Computed values

[r2SCAN+rVV10] In2TeSe4 in I4/m: dE_g/dP = -2.2 meV/GPa, computed ∂Eg/∂(ln V) = 0.05 eV, bulk modulus of elasticity = 24.3 GPa
[DFT-r2SCAN] spinel MnSc2Se4: dE_g/dP = -30.9 meV/GPa, computed ∂Eg/∂(ln V) = 1.99 eV, computed aV (lowest direct gap) = 1.99 eV, volume dependence of the magnetic moment, ∂ln m/∂ln V = 0.09, bulk modulus of elasticity = 64.4 GPa
[r2SCAN+rVV10] HgZnTe2 in R3m: dE_g/dP = 68.4 meV/GPa, computed ∂Eg/∂(ln V) = -3.21 eV, computed aV (lowest direct gap) = -3.21 eV, bulk modulus of elasticity = 46.9 GPa
[DFT-r2SCAN] double perovskite Sr2YbSbO6: dE_g/dP = 8.1 meV/GPa, computed ∂Eg/∂(ln V) = -1.21 eV, computed aV (lowest direct gap) = -1.17 eV, volume dependence of the magnetic moment, ∂ln m/∂ln V = 0.02, bulk modulus of elasticity = 149 GPa
[r2SCAN+rVV10] C16H28Cl6MnN4 in P-1: dE_g/dP = -53.7 meV/GPa, computed ∂Eg/∂(ln V) = 1.03 eV, computed aV (lowest direct gap) = 0.95 eV, volume dependence of the magnetic moment, ∂ln m/∂ln V = 0.00, bulk modulus of elasticity = 19.2 GPa
[r2SCAN+U] AgNi(SO4)2 in C2/m: dE_g/dP = 3.3 meV/GPa, computed ∂Eg/∂(ln V) = -0.20 eV, computed aV (lowest direct gap) = 0.18 eV, volume dependence of the magnetic moment, ∂ln m/∂ln V = -0.06, bulk modulus of elasticity = 61.1 GPa
[r2SCAN+U] MgV2O4 in P-1: dE_g/dP = -10.3 meV/GPa, computed ∂Eg/∂(ln V) = 1.50 eV, computed aV (lowest direct gap) = 0.72 eV, volume dependence of the magnetic moment, ∂ln m/∂ln V = 0.26, bulk modulus of elasticity = 146 GPa